DFT results

PET-OMAD-S (machine-learned potential) predicts that Sn₇Ge (space group I4̄2m, No. 121) has a cell volume V (16 atoms) of 412.5 Å³. r²SCAN predicts that CuFeO(AsO₄) (space group Pnnm, No. 58) has a unit cell volume (Z = 4) of 425.9 Å³. HISS predicts that HfTi₂AlN (space group Cmcm, No. 63) has a cell volume (20 atoms) of 290.0 Å³. r²SCAN predicts that K₂PdRh₂O₆ (space group C2/m, No. 12) has a conventional cell volume of 298.5 Å³, a number of atoms in the cell of 22 and a volume per atom of 13.57 Å³. GGA-PBEsol gives Cu2SnS3 (space group Cc) a volume of the unit cell (24 atoms) of 471.5 Å³. GGA-PBEsol predicts that VWMoPd (space group P4/nmm, No. 129) has a volume of the conventional unit cell of 117.5 Å³ and a number of atoms in the cell of 8. HSE06+D3(BJ) gives Li2TeSeO6F2 (space group Cm) a volume of the unit cell of 334.6 Å³ and a number of formula units Z of 2. rev-vdW-DF2 gives VSnS₃Se (space group Pm, No. 6) a cell volume V of 128.1 Å³ and a number of atoms in the cell of 6.